First-principles data

r²SCAN gives ScIrPtAl (#216) a mean Bader basin volume (Sc) of 9.0 Å³, a mean Bader basin volume (Ir) of 24.0 Å³, a mean Bader basin volume (Pt) of 23.0 Å³ and a mean Bader basin volume (Al) of 5.9 Å³. HSE06 predicts that KBa5(BO3)3Te (#140) has a calculated band gap of 2.2 eV. EV93 predicts that NiIn2GeO6 (#146) has a largest spin moment on one atom of 1.610 μB. HSE06 predicts that Cs2SrZn2Se3S (#8) has a lowest optical phonon at the zone centre (negative if imaginary) of 41.67 cm⁻¹. r2SCAN + spin-orbit coupling gives Bi3O4F (R-3m) a valence spin splitting of 0.00 meV, a valence spin splitting coefficient α of 0.00 eV Å, a conduction spin splitting of 0.00 meV and a conduction spin splitting coefficient α of 0.00 eV Å. HSE06 gives Pd substituting for Ti at the TiSi(111)/Si(001) interface (1.12·10¹⁴ at./cm²) (remark: another sort of site lies lower; an idealized interface; the same calculation in r2SCAN failed its lab check) an electron barrier of 0.56 eV and a hole barrier of 0.59 eV. r²SCAN predicts that LaIrP2 (#166) has a colour CIELAB (L*) of 73, a colour CIELAB (a*) of 2, a colour CIELAB (b*) of 1 and a colour CIELAB (C*) of 2. HSE06 gives the (1 1 0) surface plane of Ba2CaMoO6 (#225) (terminated by 2 O, with Ba2CaMoO2 beneath, from the bulk band edges) a surface electron affinity of 2.9 eV. r2SCAN+rVV10 predicts that Al-Mg-O-N glass (cation ratio Al:Mg = 53:47, N/(N+O) = 0.07) (remark: a learned potential made the glass; this method failed its lab check; its conductivities tend to be low) has a Allen-Feldman thermal conductivity at 300 K of 1.49 W/(m K) and a thermal diffusivity at 300 K of 0.599 mm²/s. PBEsol gives InCl (indium(I) chloride) (#63) a lattice constant a of 4.246 Å, a lattice constant b of 11.90 Å, a lattice constant c of 4.365 Å, a density of 4.526 g/cm³, a mean distance to the nearest neighbour of 2.827 Å and a mean distance from Cl to its 5 nearest neighbours of 3.042 Å. In experiments on it, the density is 4.18 g/cm³ (red, 298 K). HSE06 predicts that In5Ga3P4As4 (Cm) (+0.5% biaxial strain in the (010) plane) has a longest distance from Ga to its first shell of neighbours of 2.508 Å and a strain normal to the (010) plane of -0.287 %. r²SCAN predicts that Ti4ZnGa11 (#99) has a field gradient Vzz (Zn) of 4.63 ×10²¹ V/m², a field gradient's asymmetry (Zn) of 0.00, a quadrupole coupling size (Zn) of 13.7 MHz and a highest NQR line (Zn) of 4.10 MHz. r2SCAN+rVV10 gives K4CdAs2 (#166) an electron effective mass of 0.27 electron masses. PBEsol gives MgPb2ZnTe4 (#160) (remark: doubtful) a mean electronic relative permittivity of 9.412 and a long-wavelength refractive index (mean over directions) of 3.068. r2SCAN+U predicts that NdVO3 (P-1) has a rms displacement at 298 K (O, a) of 0.075 Å, a rms displacement at 298 K (O, b) of 0.077 Å and a rms displacement at 298 K (O, c) of 0.077 Å. r²SCAN gives LaRu2Sn2 (#139) a mean Bader basin volume (La) of 23.2 Å³, a mean Bader basin volume (Ru) of 21.8 Å³ and a mean Bader basin volume (Sn) of 22.4 Å³. r²SCAN gives gamma-silicon nitride (#227) (uniaxial strain ε = +3% along [111]) an energy relative to the unstrained cell of 17.20 meV/atom and a uniaxial stress, positive in tension of 22.27 GPa. r2SCAN+rVV10 with HSE06 band edges predicts that In_Cd in Cd4Te3Se (#160) (Wyckoff position 3a at (0, 0, 0.74), chemical potentials most favourable to the defect) has a formation energy with Fermi level at valence band top (charge +1) of -0.79 eV and a formation energy with Fermi level at valence band top (charge 0) of 0.39 eV. r2SCAN shifted to the HSE06 gap predicts that Ba2SrTc2N6 (C2/m) has an onset of direct absorption at 1 per μm of 2.89 eV, a calculated onset above band gap of 0.21 eV, an onset of direct absorption at 10 per μm of 3.49 eV, a direct absorption at 589 nm of 0.00 per μm and an efficiency of an ideal solar cell 0.5 μm thick by direct absorption of 5.5 %. r2SCAN+rVV10 gives PdSnSe3 (#12) a mean phonon frequency (Pd) of 144 cm-1, a mean phonon frequency (Sn) of 142 cm-1 and a mean phonon frequency (Se) of 151 cm-1. r²SCAN predicts that MgTiPtCu (#216) has a unscreened plasma energy of free electrons of 4.09 eV, a lowest plasmon of 13.56 eV, a plasmonic quality −ε1/ε2 at 633 nm of 0.15, a sunlight absorbed by an opaque piece of 43 %, a daylight through a 10 nm film of 28 % and a mean interband ε2 from 800 to 2500 nm of 34. HSE06 predicts that LaGaSe2 (P21) (at 2 GPa) has a volume of 24 Å³ per atom. r²SCAN predicts that LaNi2Si2N (I4/mmm) has an interband ε2 (3 eV) of 9.5 and an interband ε2 (5 eV) of 6.4. PBEsol predicts that Co2Au3In2Bi (#25) (at p = 12 GPa) has a lattice constant a of 4.258 Å, a lattice constant b of 6.107 Å, a lattice constant c of 5.035 Å, a density of 14.55 g/cm³, a mean distance to the nearest neighbour of 2.695 Å and a shortest distance from Au to its first shell of neighbours of 2.715 Å. MACE-MPA-0 (machine-learned potential) predicts that NiSi2 (nickel disilicide) (#58) has a lowest optical phonon at the zone centre (negative if imaginary) of 56.13 cm⁻¹. r²SCAN gives HfZrPd2 (#38) a resistivity times mean free path along worst axis of 20.5 ×10⁻¹⁶ Ω m². optB88-vdW predicts that TeSe2 (#12) (uniaxial strain ε = -1% along [001]) has a lowest optical phonon at the zone centre (negative if imaginary) of -69.69 cm⁻¹. r2SCAN+rVV10 with HSE06 band edges predicts that Cc Cu2GeS3(010) on F-43m InAs(110) has a valence offset (film less substrate) of 0.26 eV and a conduction offset (film less substrate) of 1.20 eV. DD-r2SCANH predicts that neutral v_Al (site 3 of 4) in InGa2Al5N8 (#25) (32 atoms/cell) (remark: doubtful: the moment doesn't fit the electron count, so bands are partly filled on this k-mesh) has a calculated widest gap near the Fermi level of 2.775 eV, a calculated gap between filled and empty levels of 0.000 eV, a net spin moment of the cell of 2.5 μB and a largest spin moment on one atom of 0.413 μB. r²SCAN predicts that Sc4N2S3 (#12) has a shear modulus of 57.9 GPa, a Young's modulus of 145 GPa, a Poisson ratio of 0.26, a density of 3.22 g/cm³, a hydrostatic bulk modulus of 98.7 GPa and a universal anisotropy index of 0.31. r2SCAN with HSE06's shift gives (In0.55Ga0.45)2O3 glass (remark: a learned potential made the glass) a refractive index at 633 nm of 2.051. r2SCAN+rVV10 gives LiInO2 (lithium indium oxide) (#166) a shear modulus of 54 GPa and a Young's modulus of 140 GPa.